L10 NiFe in P4/mmm, No. 123, at 300 K
functional: r2SCAN
heat-carrier mean free path (median): 21 nm
thermal-conductivity-weighted median phonon group velocity: 2.8 km/s
median lifetime of the phonons responsible for heat conduction: 6.8 ps